Simulation summary

At the r2SCAN+D3(BJ) level, C$_{8}$H$_{9}$NSe (P$\bar{1}$) shows a cell volume of 390.9 Å³, a number of atoms in the cell of 38 and a volume per atom of 10.29 Å³. According to vdW-DF3-opt2, BaSbTe$_{2}$F (P2$_{1}$/m) has a cell volume (Z = 2) of 309.1 Å³ and a volume per atom of 30.91 Å³. According to HSE06+D3, InScSeS (R3m) has a cell volume (hexagonal axes) of 273.4 Å³ and a number of formula units Z of 3. According to HSE06+D3, ZnGeC$_{8}$O$_{8}$N$_{12}$H$_{20}$Cl$_{4}$ (P$\bar{1}$) has a cell volume (Z = 1) of 569.7 Å³. At the r2SCAN level, IrGe$_{4}$ (P3$_{1}$21) shows a cell volume of 262.7 Å³, a number of atoms in the cell of 15 and a volume per atom of 17.51 Å³. At the PBEsol level, NiAs-type MgS (P63/mmc) shows a cell volume (Z = 2) of 69.94 Å³ and a volume per atom of 17.49 Å³. At the r2SCAN level, Cu$_{2}$Pd$_{4}$ScY (Cmmm) shows a cell volume (Z = 2) of 257.5 Å³ and a volume per atom of 16.09 Å³. At the r2SCAN-L level, WMo2Ni (P4/mmm) shows a cell volume (4 atoms) of 58.32 Å³. At the PBEsol level, Pb$_{2}$K$_{4}$S$_{2}$TeSe (Pm) shows a cell volume of 368.5 Å³ and a number of formula units Z of 1. At the r2SCAN level, LaNiGaAl (R3m) shows a cell volume (hexagonal axes) of 243.6 Å³ and a number of atoms in the cell of 12. According to r2SCAN, TiMg$_{2}$Sc$_{2}$ (I4/mmm) has a cell volume of 222.9 Å³ and a number of formula units Z of 2. According to PET-OMAD-S+D3(BJ) (machine-learned potential), ZrGePbO6 (P2) has a cell volume of 194.9 Å³ and a number of atoms in the cell of 9. According to PET-OMat-S (machine-learned potential), Al$_{2}$B$_{4}$As$_{3}$P$_{3}$ (Cm) has a cell volume (24 atoms) of 375.5 Å³. According to r2SCAN+rVV10, Ag$_{2}$KBS$_{3}$ (Cmc2$_{1}$) has a cell volume of 564.2 Å³ and a number of formula units Z of 4. According to SevenNet-l3i5 (machine-learned potential), CoFe (R$\bar{3}$m) has a cell volume (hexagonal axes, 6 atoms) of 66.24 Å³. According to PET-OMat-S (machine-learned potential), Pd4Au3Al (Fmmm) has a cell volume of 514.3 Å³ and a number of formula units Z of 4.